r²SCAN run on PdIn2 intermetallic (space group #225) finished: energy of the cheapest swap of two unlike atoms = 1.85 eV
r2SCAN+rVV10 run on C6H20CuN4O6 (space group P-1) finished: Curie Weiss temperature = 0.22 K
HSE06 run on Al3In2PAs4 (space group #44), +2% equibiaxial strain in (001) finished: calculated band gap = 1.86 eV
r²SCAN run on IrLaGeSi2 (space group #107) finished: interband ε2 (0.5 eV) = 27, interband ε2 (0.75 eV) = 30, interband ε2 (1 eV) = 34, interband ε2 (1.25 eV) = 21, interband ε2 (1.5 eV) = 31, interband ε2 (2 eV) = 20
r2SCAN+rVV10 run on Rb2Pa2S5 (space group Cmce) finished: field gradient Vzz (Rb) = -4.94 ×10²¹ V/m², field gradient's asymmetry (Rb) = 0.62, quadrupole coupling size (Rb) = 16.0 MHz, highest NQR line (Rb) = 8.48 MHz
r2SCAN+rVV10 run on film of W5Si3 (100) on V3Sn (100) finished: work of separation = 3.31 J/m², shortest distance across = 2.32 Å, contact potential = 0.81 eV
r2SCAN+rVV10 run on C12H14CoN4O6S2 (space group #14) finished: electrons per atom (filled shells, Co 3d) = 7.2, band centre from the valence band top (filled shells, Co 3d) = -1.93 eV, electrons per atom (filled shells, C 2p) = 2.4, band centre from the valence band top (filled shells, C 2p) = -5.83 eV, electrons per atom (filled shells, O 2p) = 4.7, band centre from the valence band top (filled shells, O 2p) = -5.40 eV
r2SCAN with HSE06 band edges run on 4H-ZnS, interstitial H atom, under the most favorable growth conditions for the defect finished: formation energy with Fermi level at valence band top (charge +1) = 0.37 eV, formation energy with Fermi level at valence band top (charge -1) = 4.70 eV
r2SCAN+rVV10 run on yttrium beryllium germanide Y3BeGe2 (space group #62) finished: calculated band gap = 0.00 eV
rev-vdW-DF2 run on S8O (space group Pca21) finished: calculated smallest direct gap = 2.108 eV
HSE06 run on CaCu2F11 (space group I4/mcm) finished: calculated band gap = 2.46 eV
r²SCAN run on Sn2SiGe2 (space group #160) finished: lowest optical phonon at the zone centre (negative if imaginary) = 33.12 cm⁻¹